DFT (PBEsol) gives cubic Ge₅SiN₈ (F4̄3m) a volume of the unit cell (56 atoms) of 541.6 Å³ and a volume per atom of 9.671 Å³.

DFT (PBEsol) gives Ni4SiGe (Imma) a unit-cell volume (24 atoms) of 277.7 Å³.

r²SCAN+SOC gives Rb2NaGaI4 (P2/m) a cell volume V (Z = 1) of 339.4 Å³.

MACE-MPA-0 (machine-learned potential) gives monoclinic TiSi₂O₆ (C2) a unit cell volume (18 atoms) of 274.0 Å³ and a volume per atom of 15.22 Å³.

PBE+D3(BJ) gives AgAu2Bi (F-43m) a unit-cell volume of 322.6 Å³, a number of atoms in the cell of 16 and a volume per atom of 20.16 Å³.

PBE+U predicts that monoclinic BaNiAlF₇ (C2/c) has a cell volume V (40 atoms) of 544.4 Å³.

EAM (force field) predicts that tetragonal Ni₇Al (I4/mmm) has a unit-cell volume (16 atoms) of 183.0 Å³.

r2SCAN meta-GGA predicts that tetragonal Ti₃NbMoSi₃ (P4mm) has a volume of the unit cell of 122.7 Å³, a number of formula units Z of 1 and a volume per atom of 15.33 Å³.

r2SCAN meta-GGA gives monoclinic Cu(OH)F (Cc) a volume of the conventional unit cell of 160.0 Å³, a number of formula units Z of 4 and a volume per atom of 10.00 Å³.

DFT (PBE) predicts that trigonal Ti₆VW₃Si₆ (P312) has a conventional cell volume of 241.6 Å³, a number of atoms in the cell of 16 and a volume per atom of 15.10 Å³.

PET-OMat-S (machine-learned potential) gives HfTaN (P4/nmm) a cell volume (6 atoms) of 85.14 Å³.

r²SCAN+U predicts that Ca2FeOsO6 (P21) has a unit cell volume (40 atoms) of 457.2 Å³.

HSEsol gives tetragonal LuZr₄ (I4/m) a unit cell volume of 236.1 Å³ and a number of atoms in the cell of 10.

DFT-LDA gives trigonal AlGa₂N₃ (P3m1) a conventional cell volume (Z = 2) of 130.5 Å³.

DFT-LDA gives SbNbSe4 (P-6m2) a volume of the conventional unit cell of 134.5 Å³, a number of formula units Z of 1 and a volume per atom of 22.42 Å³.

r2SCAN meta-GGA gives tetragonal CoPt₂Pd (P4/mmm) a cell volume V of 56.86 Å³, a number of formula units Z of 1 and a volume per atom of 14.21 Å³.

r²SCAN+U gives Mg2Mn3O8 (C2/m) a volume of the unit cell of 263.1 Å³ and a number of atoms in the cell of 26.

DFT (PBEsol) gives LiAuAs2 (C2/m) a conventional cell volume (Z = 2) of 161.4 Å³.

DFT-LDA predicts that trigonal CoNiSbI (P3m1) has a unit cell volume (4 atoms) of 85.34 Å³ and a volume per atom of 21.33 Å³.

DFT (PBEsol) gives cubic ScIn₃N₄ (P4̄3m) a cell volume (8 atoms) of 121.4 Å³.

r²SCAN+rVV10 predicts that Tl2CuInCl6 (R3) has a volume of the conventional unit cell (hexagonal axes) of 766.2 Å³ and a number of atoms in the cell of 30.

DFT (PBEsol) predicts that orthorhombic Cd₃Hg₂S₂Te₃ (Imm2) has a unit cell volume of 603.2 Å³ and a number of formula units Z of 2.

HSE06 hybrid DFT predicts that orthorhombic K₂TaNbO₆ (Amm2) has a unit cell volume of 256.4 Å³ and a number of formula units Z of 2.

r2SCAN meta-GGA predicts that ScInF4 (C2/c) has a unit cell volume of 387.4 Å³ and a number of formula units Z of 4.